According to r2SCAN meta-GGA, melilite-type Ca$_2$O$_7$Si$_2$Zn has a highest mode slope of 7.1 cm-1/GPa, a highest mode Gruneisen parameter of 0.69, a least Gruneisen parameter of modes from 50 cm-1 of 0.28 and a bulk modulus of 100 GPa.
At the HSE06 hybrid DFT level, Li$_2$Se$_3$Ti [C2/m] shows a theoretical least direct gap of 1.33 eV, a theoretical band gap with spin-orbit coupling of 1.02 eV and a theoretical least direct gap with spin-orbit coupling of 1.31 eV.
At the r²SCAN+rVV10 level, Rb$_3$S$_4$Ta [Pnma] shows a rms displacement at 298 K (S, a) of 0.147 Å, a rms displacement at 298 K (S, b) of 0.174 Å and a rms displacement at 298 K (S, c) of 0.158 Å.
According to optB88-vdW, GaPt$_2$ [P6$_3$/mmc] has a theoretical band gap of 0.0 eV.
According to r2SCAN meta-GGA, RhSi$_3$Sr$_2$ [Fmmm] has an interband ε2 (0.5 eV) of 46, an interband ε2 (0.75 eV) of 39, an interband ε2 (1 eV) of 22, an interband ε2 (1.25 eV) of 13, an interband ε2 (1.5 eV) of 11 and an interband ε2 (2 eV) of 7.4.
According to r²SCAN+rVV10, CrS$_2$Sn [Cm] has a formation energy of -0.7 eV/atom.
According to r2SCAN meta-GGA, Co$_2$InY$_2$ [C2/c] has a net magnetic moment of 0.0 μB/atom.
At the r²SCAN+rVV10 level, Hg$_2$Te$_3$Zn [Cc] shows a share of the equilibrium shape on its main form of face of 33 % and a sphericity of the equilibrium shape of 0.905.